First-principles data

According to r2SCAN+rVV10, HgGe2S2 in R-3m, No. 166 has a band centre from the valence band top (filled shells, S 3p) of -4.67 eV.